DFT results

Compound  Symmetry  Case  Theory  Remark  900 K Seebeck coefficient when doped to 1e+18 carriers per cubic centimeter [uV/K]  900 K Seebeck coefficient when doped to 1e+19 carriers per cubic centimeter [uV/K]  900 K Seebeck coefficient when doped to 1e+20 carriers per cubic centimeter [uV/K]  900 K Seebeck coefficient when doped to 1e+21 carriers per cubic centimeter [uV/K]
C<sub>7</sub>H<sub>6</sub>CuIN<sub>4</sub>  C2, No. 5  n-type carriers  r²SCAN+SOC  The electrons are so heavy that they may hop rather than move in bands, which the calculation assumes  -785  -594  -395  -190
strontium hexafluorosilicate  R-3m, No. 166  hole transport  HSE06+SOC  -  779  580  383  191